Simulation summary

r²SCAN+rVV10 predicts that NaLa3SnS3 (No. 221) has a net moment of 0.00 μB/formula unit.
r2SCAN predicts that Ba2S (No. 164) has a magnetic moment per formula unit of 0.00 μB.
r2SCAN gives TaO(PO4) (No. 62) a total magnetic moment per formula unit of 0.00 μ_B.
r²SCAN+rVV10 gives K4HCl2 (No. 166) a magnetic moment of 0.00 μB/formula unit.
r2SCAN predicts that La2Ni4ZnGe3 (No. 115) has a net magnetic moment of 0.00 μB per formula unit.
PBEsol gives Nb2Ga3Al5Si2 (P321) a total spin moment per formula unit of 0.00 μB.
r2SCAN gives ZrTi2Sb3 (No. 26) a total magnetic moment of 2.72 μB/formula unit.
PBE predicts that CsBrF6 (No. 186) has a total magnetic moment of 0.00 μB/formula unit.
r2SCAN gives Sb2FeGaO6 (No. 146) (remark: another spin order may be lower) a total magnetic moment per formula unit of 5.0 μ_B.
PBEsol predicts that MgCeSn (No. 139) (remark: another spin order may be lower) has a net moment of 0.87 μB/formula unit.
r²SCAN+rVV10 predicts that Tl2Bi2S (No. 164) has a total magnetic moment per formula unit of 0.00 μB.
r²SCAN+rVV10 predicts that GaGe2SbTe6 (No. 1) has a net moment per formula unit of 0.00 μB.